Calculated properties

With r2SCAN, we obtain for Hf2Ni3Zn (space group P4mm) a ħω_p (intraband, unscreened) of 3.52 eV, a minimum unscreened ħω_p over polarizations of 2.54 eV, a lowest plasmon energy ħω_pl of 14.86 eV, a total solar absorptance of an opaque surface of 51 %, a T_vis of a 10 nm film of 23 % and a width of the hyperbolic frequency range of 0.00 eV.